Simulation summary

HgZn<sub>4</sub>Te<sub>5</sub> (No. 160); PET-MAD-S 1.6 (machine-learned potential); unit cell volume (hexagonal axes) 895.2 Å³; number of atoms in the cell 30; volume per atom 29.84 Å³
LiRhSe<sub>2</sub> (No. 160); DFT (r2SCAN); unit cell volume (hexagonal axes) 237.7 Å³; number of formula units Z 3; volume per atom 19.81 Å³
ZnBe2S3 (Fdd2); r2SCAN+rVV10; unit cell volume 1527 Å³; number of formula units Z 16
NbMn2Sb3 (P63/mcm); DFT (r2SCAN); unit cell volume (Z = 2) 266.5 Å³
Cs4Bi2O5 (Cm); MACE-MPA-0+D3(BJ) (machine-learned potential); unit cell volume 625.6 Å³; number of formula units Z 2
CS<sub>2</sub> (carbon disulfide) (No. 136); vdW-DF3-opt2; unit cell volume (6 atoms) 153.0 Å³
CoTiTe (No. 216); r2SCAN+rVV10; unit cell volume 201.4 Å³; number of formula units Z 4; volume per atom 16.78 Å³
MgCdHg2S4 (P4mm); PET-MAD-S 1.6 (machine-learned potential); unit cell volume 162.7 Å³; number of atoms in the cell 8